With hybrid DFT (HSE06), we obtain for Ca on Zr's site next to Ga on Zr's site in monoclinic ZrO2 (P21/c) (remark: a level of Ca_Zr–Ga_Zr may be missing) a metastable ε(-2/-3) − E$_v$ of 1.60 eV and a metastable E$_c$ − ε(-2/-3) of 3.60 eV.